orthorhombic PbSi3CGe3 [Pmm2]
functional: PET-OMat-S (machine-learned potential)
conventional cell volume (8 atoms): 167.6 Å³

half-Heusler TiRhSb [F-43m]
functional: r²SCAN
conventional cell volume: 227.9 Å³
number of atoms in the cell: 12

ZnAuAlO4 [R3m]
functional: PET-OMat-S (machine-learned potential)
conventional cell volume (hexagonal axes, 21 atoms): 246.1 Å³
volume per atom: 11.72 Å³

orthorhombic Sn2SrNaO6 [Cmmm]
functional: MACE-MPA-0 (machine-learned potential)
conventional cell volume: 270.1 Å³
number of formula units Z: 2